compound, symmetry, theory, remark, result
cubic ordered Al0.5Ga0.5Br3, "Fm-3m, no. 225", DFT-PBEsol, -, volume of the unit cell (32 atoms) 1037 Å³; volume per atom 32.41 Å³
rhombohedral GaS, "R3m, no. 160", DFT (LDA), -, "volume of the unit cell (hexagonal axes, Z = 6) 248.7 Å³"
orthorhombic ordered Sr2Al2.5Ga0.5, "Amm2, no. 38", DFT-PBEsol, -, volume of the unit cell (20 atoms) 579.6 Å³
orthorhombic V2MgO6, "Amm2, no. 38", HISS, -, volume of the unit cell 264.4 Å³; number of formula units Z 2
orthorhombic Cu2PtCo2, "Immm, no. 71", EAM (force field), -, volume of the unit cell 117.9 Å³; number of formula units Z 2
rhombohedral CsBe2BO3F2, "R32, no. 155", DFT (r2SCAN), -, volume of the unit cell (hexagonal axes) 367.7 Å³; number of atoms in the cell 27
rhombohedral In5PAs4, "R3m, no. 160", PBE+D4, -, volume of the unit cell (hexagonal axes) 844.8 Å³; number of formula units Z 3
Ti2Nb3N5, C2/m, DFT-PBEsol, -, volume of the unit cell (Z = 2) 200.7 Å³; volume per atom 10.04 Å³
tetragonal PbBa4TeSe4, "I4/m, no. 87", r2SCAN+rVV10, -, volume of the unit cell 718.8 Å³; number of atoms in the cell 20
monoclinic HgCdGeTe4, "C2, no. 5", DFT (r2SCAN), -, volume of the unit cell 495.0 Å³; number of atoms in the cell 14; volume per atom 35.36 Å³
orthorhombic Au2NiLa5, "Pbam, no. 55", r2SCAN+rVV10, -, volume of the unit cell 460.8 Å³; number of formula units Z 2; volume per atom 28.80 Å³
Sr2BiAlO6, Fm-3m, DFT (r2SCAN), -, volume of the unit cell 501.2 Å³; number of atoms in the cell 40; volume per atom 12.53 Å³
HfNb2N, P4/nmm, PET-MAD-S 1.6 (machine-learned potential), -, volume of the unit cell 119.8 Å³; number of formula units Z 2
trigonal CuNi2Li6N3, "P-31m, no. 162", DFT (r2SCAN), -, volume of the unit cell 127.4 Å³; number of atoms in the cell 12
monoclinic MoKRb2O4, "C2, no. 5", r2SCAN+U, -, volume of the unit cell (16 atoms) 324.6 Å³
orthorhombic FeNi6O7, "Amm2, no. 38", r2SCAN+U, -, volume of the unit cell 521.9 Å³; number of atoms in the cell 56
monoclinic Al2CuAuTe4, "C2, no. 5", DFT (r2SCAN), -, volume of the unit cell (Z = 2) 458.1 Å³; volume per atom 28.63 Å³
CoPt4Cu5, P-1, r2SCAN+rVV10, -, volume of the unit cell (Z = 1) 129.9 Å³
K5Bi4InTeS9, R3m, r2SCAN+rVV10, -, "volume of the unit cell (hexagonal axes, Z = 3) 1626 Å³"
HfGeAs2, P21/m, r2SCAN+rVV10, -, volume of the unit cell 149.5 Å³; number of formula units Z 2
cubic Li8SO3, "Pm-3m, no. 221", PET-OMAD-S (machine-learned potential), -, volume of the unit cell 116.3 Å³; number of atoms in the cell 12
orthorhombic Sn, "Imma, no. 74", DFT (LDA), -, volume of the unit cell (4 atoms) 105.5 Å³
monoclinic Ag2Ba2SeS2, "C2/m, no. 12", r2SCAN+rVV10, -, volume of the unit cell (Z = 2) 391.9 Å³
tetragonal InCu2Ti2, "P4/mbm, no. 127", DFT (r2SCAN), -, volume of the unit cell (Z = 2) 155.9 Å³
triclinic WO3, "P1, no. 1", DFT-PBE, -, volume of the unit cell (28 atoms) 457.5 Å³; volume per atom 16.34 Å³
orthorhombic AgMgCa2, "Cmmm, no. 65", DFT (LDA), -, volume of the unit cell 203.2 Å³; number of atoms in the cell 8
Hf2VN3, P-3m1, DFT (r2SCAN), -, volume of the unit cell (Z = 2) 127.8 Å³
half-Heusler FeTiTe, -, DFT-PBE, -, volume of the unit cell 203.4 Å³; number of atoms in the cell 12; volume per atom 16.95 Å³
GaAl2N3, I-4m2, PET-OMat-S+D3(BJ) (machine-learned potential), -, volume of the unit cell (Z = 2) 129.4 Å³
rhombohedral Cd5Mg2S7, "R3m, no. 160", r2SCAN+rVV10+SOC, -, volume of the unit cell (hexagonal axes) 1020 Å³; number of atoms in the cell 42
orthorhombic CuAuNi2, "Cmmm, no. 65", hybrid DFT (HSE06), doubtful, volume of the unit cell 109.3 Å³; number of atoms in the cell 8; volume per atom 13.66 Å³
zincospiroffite (Zn2Te3O8), -, DFT (r2SCAN), -, volume of the unit cell 769.1 Å³; number of formula units Z 4